With r²SCAN, we obtain for CuAuSb (P4/nmm, tetragonal) a ρλ along the worst axis of 10.9 ×10⁻¹⁶ Ω m². Calculations on a sheet of MnTe2 (P-3m1) (2 layers) with rVV10 yield a cleaving energy of 0.54 J/m2. Calculations on Cr2ZrC6Te4 (P-3m1, trigonal) with r²SCAN (remark: the magnetic order is undecided) yield a max. atomic moment of 3.46 Bohr magnetons, a magnetic polarization J of 0.28 T, an abs((N_↑ − N_↓)/(N_↑ + N_↓)) at EF of 38 % and an energy by which FM order is favored over the best competing order of 0.0 meV per magnetic atom. Calculations on Al on Ti's site in amorphous SrTiO3 with HSE06 (remark: this method missed its lab check; a learned potential made the glass) yield a site-to-site standard deviation of the vertical transition level (0 → -1) relative to the valence band maximum of 0.35 eV. Calculations on Sr3Cu4Ga2 (C2/m) with r²SCAN yield a cell volume per atom of 22.1 Å³ per atom. Calculations on ordered Mg0.2Hg0.8Te (I-4m2, tetragonal) with r²SCAN (remark: doubtful) yield a Tr(κL)/3 at 300 K of 0.801 W m-1 K-1, a κph(300 K) perpendicular to the c axis of 0.899 W m-1 K-1 and a κl,avg (300 K, no isotope scattering) of 0.805 W m-1 K-1. In experiments on NH4FePO4(H2O) (Pmn21), the Néel temperature is 26 K and the Curie-Weiss temperature is -65 K. With r2SCAN+U+rVV10, we obtain for NH4FePO4·H2O (Pc, monoclinic) a Néel point of 11 K, a mean-field transition temperature TMF of 45 K, a θCW of -51 K, a spin-wave bandwidth of 6.2 meV, a spin-wave velocity vsw (maximum) of 3.5 km s⁻¹ and a slowest magnon speed of 0.07 km s⁻¹. Calculations on Ti2NbCu12 (I4/m, tetragonal) (pressure: 15 GPa) with r2SCAN+SOC yield a mean density of states in a window of roughly ±0.4 eV centred on EF of 0.496 states/eV per atom. Calculations on ZnFe(PO4)2 (P21/m, monoclinic) with r2SCAN+U yield a root-mean-square displacement of Zn along one axis at 0 K of 0.045 Å, a root-mean-square displacement of Fe along one axis at 0 K of 0.041 Å, a root-mean-square displacement of P along one axis at 0 K of 0.042 Å and a root-mean-square displacement of O along one axis at 0 K of 0.059 Å. With r2SCAN+U, we obtain for SrFe3Cr9O19 (P63/mmc, hexagonal) a VBM offset between the two spin channels of 1.36 eV and an opposite-spin conduction band edge above the CBM of 1.69 eV. With r2SCAN+rVV10, we obtain for Mg2In2S5 (R3m, rhombohedral) an energy above hull (E_hull) of 117 meV per atom, an E_coh of 3.78 eV/atom and a crystallographic density Dx of 3.50 g cm⁻³. Calculations on Zr6PtGe2 (P-62m) with r²SCAN yield a Ge 4p orbital occupancy per atom of 3.1 and a Ge 4p-band center vs. EF (occupied states) of -2.56 eV. Calculations on CB electrons in Rb2SrP2O7 (C2/c, monoclinic) with r2SCAN + SOC yield a Seebeck coefficient α for a doping density of 1e+18/cm³ at 900 K of -544 μV K⁻¹, a Seebeck coefficient α for a doping density of 1e+19/cm³ at 900 K of -347 μV K⁻¹ and a Seebeck coefficient α for a doping density of 1e+20/cm³ at 900 K of -161 μV K⁻¹. Calculations on ThSi2-type YSi2 (I41/amd, tetragonal) (uniaxial strain ε = -1.5% along [100]) with r²SCAN yield a lowest q = 0 optical phonon frequency ν_opt (minus sign if imaginary) of 103.2 cm^-1. With BEEF-vdW, we obtain for the (10-10) surface of YbNiAl (P-62m, hexagonal) (t_film = 5.7 Å) (remark: doubtful) a mean density of states in a window of roughly ±0.2 eV centred on EF of 0.475 states/eV per atom. With r2SCAN+U, we obtain for Ca2NiTiO6 (R-3) a high-frequency dielectric constant of 9.22, an ionic permittivity of 39.9, a refraction index of 3.04, an optical anisotropy Δn of 0.008, a reflectance in the transparent region below the gap of 0.255 and an electronic polarizability volume of 18.4 Å³ per formula unit. Calculations on FeRh4Zn3 (Pmmm) with r²SCAN yield a maximum spin moment within an atomic sphere of 3.44 Bohr magnetons. Calculations on Hf3PN6 (Cmc21) with r²SCAN yield a G-modulus of 107 GPa, an E-modulus of 276 GPa, a Poisson's ratio (μ) of 0.29, a crystallographic density Dx of 9.55 g cm⁻³, a bulk modulus (K) of 220 GPa and a universal elastic anisotropy index of 0.75. Calculations on Cu4ScSe4 (I-42m, tetragonal) with r²SCAN yield a reflectivity (450 nm) of 33 %, a reflectivity (550 nm) of 24 %, a reflectivity (633 nm) of 21 % and a reflectivity (650 nm) of 20 %. With r²SCAN, we obtain for CaPd2AsP (I4mm, tetragonal) (remark: metallic, and in good metals electrons carry most of the heat) an electronic thermal conductivity from the Wiedemann–Franz law at 300 K of 30 W m-1 K-1, a Pugh's ratio B/G of 2.68, a longitudinal speed of sound of 4.90 km s⁻¹, a speed of sound (transverse waves) of 2.45 km s⁻¹, an average sound speed v_avg of 2.75 km s⁻¹, a θD of 313 K and a κph,min of 0.80 W m-1 K-1. Calculations on YMnInSe3 (Cmcm) with r2SCAN+rVV10 yield a formation energy of -1.27 eV/atom. With r2SCAN with HSE06 band edges, we obtain for a Ru2B3/Si(001) stack (remark: this method failed its lab check) an n-type SBH of 0.53 eV and a p-type SBH of 0.59 eV. With r2SCAN+rVV10, we obtain for Tl2PbBe2F8 (R-3m, rhombohedral) a splitting of the top two valence bands of 0.17 eV. Calculations on CoSnO2 (P63/mmc) (on the lattice of CrSnO2) with LDA yield a mean density of states in a window of roughly ±0.2 eV centred on EF of 0.275 states/eV per atom. With r²SCAN, we obtain for VIr2Zn (P4/mmm, tetragonal) a mean atoms-in-molecules (AIM) charge on V of 1.33 e, a mean atoms-in-molecules (AIM) charge on Ir of -0.93 e and a mean atoms-in-molecules (AIM) charge on Zn of 0.53 e. With r2SCAN+rVV10, we obtain for PbPdH2F8 (C2/m, monoclinic) a cell volume per atom of 12.5 Å³ per atom. Calculations on CdInGaGeN4 (Pc, monoclinic) with r²SCAN yield a formation energy of -0.23 eV/atom. In the lab, K2ZnSn2Se6 (tetragonal) shows a band gap of 1.71 eV. Calculations on K2ZnSn2Se6 (P4/ncc) (on the r2SCAN+rVV10 structure) with r2SCANh yield a computed E_gap of 2.48 eV. With r2SCAN+rVV10, we obtain for C13H6Br2ClN2O3Re (P-1, triclinic) a mean Cl Bader volume of 32.1 Å^3. With r²SCAN, we obtain for ordered Cu2In0.5Ga0.5 (F-43m, cubic) a main component Vzz of the EFG tensor at Cu of -6.86 ×10²¹ V/m², a quadrupole asymmetry parameter for copper of 0.00, a Cu NQCC (absolute value) of 36.5 MHz, a highest-frequency Cu NQR line of 18.3 MHz, a main component Vzz of the EFG tensor at In of 0.00 ×10²¹ V/m² and a main component Vzz of the EFG tensor at Ga of 0.00 ×10²¹ V/m². Calculations on Sr2Au6Al3 (R-3c, rhombohedral) with r²SCAN yield a dNN(Au–Al) of 2.60 Å and a dNN(Sr–Au) of 3.26 Å. Calculations on BaAl4Sb2O12 (I4/m, tetragonal) with r²SCAN yield a percentage change in lattice constant a for a volume change of 1% of 0.38 and a percent expansion of the c axis for 1% volume expansion of 0.23.